Computed values

| crystal | space group | case | method | remark | result |
|---|---|---|---|---|---|
| AuCClSe | Cmcm, #63 | -1.5% (010) biaxial strain | TASK | - | m_e* 0.99 m0 |
| Br₂Li₂O₂ | C2/m, #12 | - | HSE06 hybrid DFT | - | calculated bandgap 3.2 eV |
| Zr2Ni4GaSb | P-3m1 | - | PBEsol+DMFT | - | largest persistent d-electron local moment in the paramagnet 0.061 μB; maximum short-time (τ = 0) d-shell moment 1.030 μB; quasi-particle mass in units of the bare band mass 1.187 |
| zinc-blende BeS | F-43m, #216 | 600 K | r2SCAN meta-GGA | - | phononic part of the thermal conductivity 62 W m⁻¹ K⁻¹; monoisotopic lattice thermal conductivity 64 W m⁻¹ K⁻¹; polycrystalline lattice thermal conductivity (100 nm grain size) 34 W m⁻¹ K⁻¹; thermal diffusivity due to phonons 24 mm²/s; C_V/V 2.63 MJ/(m³ K); anharmonic phonon line width in % of frequency (heat-capacity-weighted average) 0.89 |
| LuNbO₆Sr₂ double perovskite | - | - | G0W0 with spin-orbit coupling | - | calculated bandgap 5.1 eV |
| ordered Sn₀.₅Si₀.₅C₇ | R3m, #160 | - | r2SCAN meta-GGA | - | cell volume per atom 7 Å^3/atom |
| Mg₂Pt₅Zr | I4/mmm, #139 | - | r2SCAN meta-GGA | - | B_0 179 GPa |
| Cu3Au-type HfIr₃(111)/rhombohedral KLaTe₂(0001) junction | - | - | r2SCAN+rVV10 | this method failed a lab check: work of separation | interfacial work of separation 0.404 J m⁻² |
| amorphous Ge24Sn11Se38Te27 | - | - | r2SCAN+rVV10 | a learned potential made the glass; its conductivities tend to be high | Cahill-Pohl minimum thermal conductivity at room temperature 0.27 W m⁻¹ K⁻¹; Cahill-Pohl minimum thermal conductivity at high temperature 0.28 W m⁻¹ K⁻¹; P-wave velocity V_P 2.36 km s⁻¹; transverse sound speed c_T 1.27 km s⁻¹ |
| Bi₂HfMgPd₂ | I-42d, #122 | free carriers (electrons) | r2SCAN+SOC | The undoped crystal's own electrons and holes change the coefficient by 10 μV/K or more up to 10¹⁹ per cm³ at 300 K, up to 10²⁰ at 600 K and up to 10²⁰ at 900 K, and the second set's often at heavier doping and lower temperature too. Those values, of which some even have their sign reversed, hang on the overlap, and on giving electrons and holes the same relaxation time. HSE06 gives these bands no gap | Seebeck coefficient at 900 K and a carrier concentration of 1e+18 cm⁻³ 20 uV/K; Seebeck coefficient at 900 K and a carrier concentration of 1e+19 cm⁻³ 13 uV/K; Seebeck coefficient at 900 K and a carrier concentration of 1e+20 cm⁻³ -61 uV/K; Seebeck coefficient at 900 K and a carrier concentration of 1e+21 cm⁻³ -125 uV/K |
| Y2PdGa6 | P-3m1 | - | r2SCAN meta-GGA | - | avg. Bader vol. (Y) 16.2 Å³; avg. Bader vol. (Pd) 20.4 Å³; avg. Bader vol. (Ga) 18.9 Å³ |
| Au₄CaCd₂ | I4/mmm, #139 | (100) face, thickness t = 7.1 Å | HSE06 hybrid DFT | doubtful: it includes the strain energy of another functional's geometry | specific surface energy 0.9 J m⁻² |
| CrGa₅La | P4/mmm, #123 | - | r2SCAN meta-GGA | - | occupation n_4s per Ga atom 1.2; centre of gravity of the occupied Ga 4s states with respect to the Fermi energy -5.97 eV; occupation n_4p per Ga atom 1.9; centre of gravity of the occupied Ga 4p states with respect to the Fermi energy -2.95 eV |
| hexagonal WSe₂(0001)/tetragonal SnF₄(001) interface | - | - | r2SCAN+rVV10 with HSE06 band edges | - | VBM of WSe₂ relative to SnF₄ 5.26 eV; CBM of WSe₂ relative to SnF₄ 1.13 eV |
| AuO₂Sc | P6₃/mmc, #194 | - | an optimally tuned hybrid (PBE-based) | - | SR exact-exchange weight from optimal tuning 31.8 %; spread Ω of the Wannier function used in the optimal tuning 1.33 Å² |
| Cu₄FeIn₈Mn₃O₂₀ | Pmm2, #25 | double counting: following, kelvin: 600 | PBEsol+DMFT at 600 K, paramagnetic | - | energy gap from paramagnetic DMFT 0.9 eV; largest long-lived local moment of the paramagnet along a single axis from dynamical mean-field theory 4.68 μB; largest instantaneous local magnetic moment along one axis from DMFT 4.71 μB |
| β-CaO₃Si | P-1, #2 | V_O defect, 2i site at (0.24, 0.63, 0.52), under the growth conditions most favorable for the defect | r2SCAN with HSE06 band edges | - | defect formation energy at the valence band maximum (q = +2) -5.08 eV; defect formation energy at the valence band maximum (q = +1) -1.49 eV; defect formation energy at the valence band maximum (q = 0) 1.30 eV; defect formation energy at the valence band maximum (q = -1) 7.75 eV; defect formation energy at the valence band maximum (q = -2) 14.91 eV |
| RbVO₂(SeO₄)·3H₂O | P2₁, #4 | (100) face, terminated by O (out of OSe), with H (out of OH), O (out of OH), O, Se (out of OSe) and H beneath, from the bulk band edges | HSE06 hybrid DFT | - | surface electron affinity 4.1 eV |
| β-Sn | I41/amd | dilute Sb solute | r2SCAN meta-GGA | it replaces Sn | ΔH_sol (elemental solute reference) 0.11 eV; change in volume on solute incorporation 1.9 Å³ per solute atom; vacancy–solute binding energy at the most strongly binding neighbor site 0.09 eV |
| C₃N₄Zr₈ | R-3m, #166 | - | r2SCAN with the coupling to phonons | - | Sommerfeld constant γ from r2SCAN 8.30 mJ/(mol K²) |
| Sr2PtTiO6 | I4/m | (001) surface | r2SCAN meta-GGA | - | specific surface energy 1.5 J m⁻² |
| Ta2CrFe | Fm-3m | - | MACE-MPA-0 (machine-learned potential) | without LO-TO splitting | highest phonon wavenumber at q = 0 (without LO–TO splitting) 296 cm^-1 |
| Y3Pd3Cu2 | Cmcm | - | r2SCAN meta-GGA | - | interband imaginary permittivity ε″ at 0.5 eV 76; interband imaginary permittivity ε″ at 0.75 eV 45; interband imaginary permittivity ε″ at 1 eV 35; interband imaginary permittivity ε″ at 1.25 eV 31; interband imaginary permittivity ε″ at 1.5 eV 23; interband imaginary permittivity ε″ at 2 eV 14 |
| Ge(001) with a CuZn overlayer | - | - | r2SCAN with HSE06 band edges | this method failed its lab check | electron barrier height 0.53 eV; hole barrier height 0.12 eV |
| ordered Ta₀.₅Nb₀.₅B | Amm2, #38 | - | r2SCAN meta-GGA | - | calculated bandgap 0.0 eV |
| CrPd₃Pt₄ | I4/mmm, #139 | - | r2SCAN meta-GGA | - | main component V_zz of the EFG tensor at Cr 1.62 ×10²¹ V/m²; η_Q(Cr) 0.00; size of the Cr NMR quadrupolar coupling C_Q 5.88 MHz; highest NQR transition frequency for Cr 2.94 MHz |
| RuVW | P4/nmm, #129 | - | r2SCAN meta-GGA | - | optical reflectivity R at 450 nm 62 %; optical reflectivity R at 550 nm 64 %; optical reflectivity R at 633 nm 66 %; optical reflectivity R at 650 nm 67 % |
| Ti3InO | Cmcm | (130) surface | r2SCAN meta-GGA | - | specific surface energy 1.6 J m⁻² |
| Ga₆InP₇ | R3m, #160 | -2% (0001) biaxial strain | r2SCAN+rVV10 | - | E_strained − E_unstrained 10.59 meV atom⁻¹; average of the two in-plane principal stresses (tension taken as positive) -4.203 GPa |
| Br₆GeInSc | P312, #149 | - | r2SCAN+rVV10 | - | formation energy relative to the convex hull 121 meV atom⁻¹; cohesive energy of the solid 3.40 eV/atom; crystallographic density D_x 4.02 g/cm3 |
| CaInSe2 | P4/mmm | - | r2SCAN meta-GGA | - | lowest zone-center optical phonon frequency (negative if imaginary) 55.47 cm^-1 |
| Cl₄Cs₂Ge | C2/m, #12 | - | r2SCAN+rVV10 | - | depth of the in-gap state of the self-trapped hole 2.57 eV; energy gain upon hole self-trapping 1.12 eV |